| Crystal | Symmetry | Method | Result |
|---|---|---|---|
| CsCl-type MgRh | Pm-3m | LDA | unit cell volume 28.43 Å³; number of atoms in the cell 2 |
| Zn2SiO4 | I-42m | r²SCAN | unit cell volume (14 atoms) 172.7 Å³ |